Task: estimate the DFT-PBEsol result for Fe replacing Cu (Fe_{Cu}) (next to 12 Cu) in rhombohedral Al2Cu4Co in R-3m (x_Fe = 6.25%).
Answer: density of states within about 0.4 eV of the Fermi level 0.590 states/eV per atom, spin polarisation near the Fermi level -25.69 %, net spin moment of the cell 5.179 μB and largest spin moment on one atom 2.725 μB

Task: estimate the DFT (LDA) result for tetragonal Pt2YB2C in I4/mmm.
Answer: density of states within about 0.4 eV of the Fermi level 0.330 states/eV per atom

Task: estimate the DFT (r2SCAN) result for orthorhombic Pb3SnRu2 in Fmm2.
Answer: density of states within about 0.4 eV of the Fermi level 0.765 states/eV per atom, shear modulus (Hill average) 49.15 GPa, Young's modulus (Hill average) 128.0 GPa, energy of mixing from RuSn2 and RuPb2 in the I4/mcm structure 13.80 meV/atom, Poisson's ratio (Hill average) 0.302 and longitudinal speed of sound in a polycrystal 3.759 km/s

Q: What does HISS give for a neutral Ca vacancy defect (Vac_{Ca}) (site 3 of 3) in tetragonal InCa5 in P4/mmm (supercell of 24 atoms)?
A: The density of states within about 0.4 eV of the Fermi level is 0.711 states/eV per atom.

Task: estimate the r2SCAN+rVV10 result for rhombohedral Mn3RhTe8 in R-3m.
Answer: density of states within about 0.4 eV of the Fermi level 0.395 states/eV per atom, spin polarisation near the Fermi level 40.55 % and largest spin moment on one atom 3.616 μB

Task: estimate the BEEF-vdW result for Sc4RhNi2Zn in R-3m.
Answer: density of states within about 0.4 eV of the Fermi level 0.726 states/eV per atom

Q: What does optB86b-vdW give for Bi substituting for Se (site 9 of 9) in Ta4MoSSe9 in Cm (1 in 27)?
A: The density of states within about 0.4 eV of the Fermi level is 0.660 states/eV per atom.

Task: estimate the HSE12s result for orthorhombic BiAg3Se4 in Pmn21.
Answer: density of states within about 0.4 eV of the Fermi level 0.205 states/eV per atom

Task: estimate the DFT (r2SCAN) result for Mn replacing Rh (Mn_{Rh}) in tetragonal NiRh2ScB in P4/mmm (sublattice concentration 1/12).
Answer: density of states within about 0.4 eV of the Fermi level 0.224 states/eV per atom, spin polarisation near the Fermi level -33.06 %, net spin moment of the cell 2.204 μB and largest spin moment on one atom 2.585 μB

Q: What does DFT-PBEsol give for tetragonal Mo3Nb2Ta in P4/mmm?
A: The density of states within about 0.4 eV of the Fermi level is 0.690 states/eV per atom.

Task: estimate the SCAN+rVV10 result for Zr3Ti6CN2 in C2/m.
Answer: density of states within about 0.4 eV of the Fermi level 0.663 states/eV per atom

Task: estimate the hybrid DFT (HSE06) result for P substituting for C (site 1 of 3) in HfZrCN in P3m1 (8.33% P).
Answer: density of states within about 0.4 eV of the Fermi level 0.215 states/eV per atom

Task: estimate the r2SCAN+SOC result for neutral Si on the Mg site (Si_{Mg}) in tetragonal LaMg2Si2 in P4/mmm (supercell of 40 atoms).
Answer: density of states within about 0.4 eV of the Fermi level 0.341 states/eV per atom

Q: What does hybrid DFT (HSE06) give for monoclinic Nb4Ta16C15S in Cm?
A: The density of states within about 0.4 eV of the Fermi level is 0.281 states/eV per atom.

Q: What does optB88-vdW give for orthorhombic Cu4AgCo in Amm2 ((1,1) superlattice)?
A: The density of states within about 0.4 eV of the Fermi level is 0.672 states/eV per atom, the spin polarisation near the Fermi level is -49.06 % and the largest spin moment on one atom is 1.357 μB.

Task: estimate the DFT (r2SCAN) result for triclinic Ti3ZrB2 in P-1 (ε_biax = +1.5% in the (100) plane).
Answer: density of states within about 0.4 eV of the Fermi level 0.719 states/eV per atom, energy relative to the unstrained cell 6.402 meV/atom and mean in-plane stress, positive in tension 4.729 GPa